DFT results

## IrK3Cs2O6 [C2/m]
r2SCAN results
energy above hull: 34 meV/atom
cohesive energy: 3.63 eV/atom
density: 4.77 g/cm³
formation energy with spin-orbit coupling: -1.303 eV/atom

## Zn16Ca7GeSb16(10-1) surface [C2/m]
r2SCAN results
surface energy: 0.3 J/m2

## TiGeNOF9 [P212121]
HSE06 results
theoretical least direct gap: 5.35 eV

## ZnVZr2N [P4/mmm]
r2SCAN results
energy of formation: -0.9 eV/atom

## SnPd3Mg2 [Cmmm]
r2SCAN results
field gradient Vzz (Mg): -0.42 ×10²¹ V/m²
field gradient's asymmetry (Mg): 0.14
quadrupole coupling size (Mg): 2.02 MHz
highest NQR line (Mg): 0.604 MHz
field gradient Vzz (Sn): 8.10 ×10²¹ V/m²
field gradient's asymmetry (Sn): 0.06

## orthorhombic YFeO3 [Pnma]
r2SCAN+U results
remark: without LO-TO splitting
top optical phonon: 650 cm-1

## HgNa6Br6Cl2 [Fm-3m]
r2SCAN+rVV10 shifted to the HSE06 gap results
onset of direct absorption at 10 per μm: 4.27 eV
direct absorption at 589 nm: 0.00 per μm
efficiency of an ideal solar cell 0.5 μm thick by direct absorption: 0.7 %

## CuNbS3 [Pnma], Cu vacancy, in the growth that favours it most
r2SCAN with HSE06 band edges results
remark: further charges may be stable
formation energy with Fermi level at valence band top (charge +1): 1.25 eV
formation energy with Fermi level at valence band top (charge -1): 1.43 eV

## Rb2K3NaO2Te [Pmm2]
HSE06 results
theoretical smallest direct gap: 1.686 eV

## Ni3Ca2Sr2C5 [C2/m]
r2SCAN results
interband ε2 (0.5 eV): 9.3
interband ε2 (0.75 eV): 12
interband ε2 (1 eV): 16
interband ε2 (1.25 eV): 14
interband ε2 (1.5 eV): 10
interband ε2 (2 eV): 8.5

## MgAg2TeS4 [Imma]
r2SCAN results
elastic constant (C11): 104 GPa
elastic constant (C12): 59.4 GPa
elastic constant (C13): 51.4 GPa
elastic constant (C22): 107 GPa
elastic constant (C23): 62.5 GPa
elastic constant (C33): 109 GPa

## Ge in Cu at 400 K
r2SCAN results
free energy of segregation to grain boundaries: -0.411 eV
segregation energy at the deepest site: -0.565 eV
volume added per dissolved atom: 3.68 Å³

## In3YSe4 [R-3m]
r2SCAN+rVV10 results
shear modulus: 21.7 GPa
Young's modulus: 56.1 GPa
Poisson ratio: 0.29
density: 5.76 g/cm³
hydrostatic bulk modulus: 45.0 GPa
universal anisotropy index: 0.55

## Al2InRhSc3Ge2 [Amm2]
r2SCAN results
states at the Fermi level: 0.33 per eV per atom

## Ni2CaSrP2 [P-3m1]
r2SCAN results
volume: 19 Å³/atom

## C2/c LiTa3O8(110) on Fm-3m BaTe(100)
r2SCAN+rVV10 with HSE06 band edges results
valence offset (film less substrate): -3.54 eV
conduction offset (film less substrate): -0.675 eV

## NbMgB4(021) surface [Pmmm]
r2SCAN results
work function: 4.3 eV

## Sn6Au3Pd [P3m1]
SevenNet-0 (machine-learned potential) results
lowest optical phonon at the zone centre (negative if imaginary): 21.36 cm⁻¹

## SnInCuSe4 [I-4]
r2SCAN+rVV10 results
energy of formation: -0.5 eV/atom

## GaNaH3 [P21/c]
r2SCAN shifted to the HSE06 gap results
refractive index at 589 nm (at 23° from c): 1.84
refractive index at 589 nm (along b): 1.84
refractive index at 589 nm (at 39° from a): 1.93

## Co4IrZr [F-43m], uniaxial strain ∥ [001]: +0.5%
PBEsol+SOC results
theoretical band gap: 0.0 eV

## sodium octafluorotantalate [C2/c]
r2SCAN results
highest phonon frequency: 614 cm-1
highest longitudinal phonon frequency at gamma: 614 cm-1
mean phonon frequency: 278 cm-1
Debye temperature of the mean phonon frequency: 534 K
widest phonon gap: 30 cm-1
zero point energy: 51.8 meV/atom

## SrMgSn [P4/nmm]
r2SCAN results
states at the Fermi level: 0.040 per eV per atom

## Ag2HgSnS4 [Ama2]
PBEsol results
volume: 24 Å³/atom

## Na3Ni2SnO6 [P-1]
r2SCAN+U results
volume: 11 Å³/atom

## HgAg2SiSe2S2 [C2]
r2SCAN results
percent change of axes for 1 percent of volume (a): 0.40
percent change of axes for 1 percent of volume (b): 0.37
percent change of axes for 1 percent of volume (c): 0.23

## PaCuTlS4 [P21/m]
r2SCAN results
unscreened plasma energy of free electrons: 2.50 eV
least unscreened plasma energy over polarisations: 0.06 eV
lowest plasmon: 13.66 eV
interband onset: 0.73 eV
sunlight absorbed by an opaque piece: 64 %
daylight through a 10 nm film: 41 %

## AuSbO3 [C2/m]
r2SCAN results
mean Bader basin volume (Au): 25.2 Å³
mean Bader basin volume (Sb): 9.2 Å³
mean Bader basin volume (O): 14.3 Å³

## VAsP [C2/m]
r2SCAN results
bulk modulus: 140 GPa

## InPd3Ca2(01-12) surface [R-3m], terminated by PdIn over Ca and, on the other side, terminated by Ca over 2 Pd
r2SCAN results
mean surface energy: 1.04 J/m²
mean tensile surface stress averaged over directions: 1.2 N/m

## Mn4WV [F-43m]
r2SCAN results
net moment: 0.2 μB/atom

## Mo4GdNa5O16 [I41/a]
r2SCAN+U results
volume: 14 Å³/atom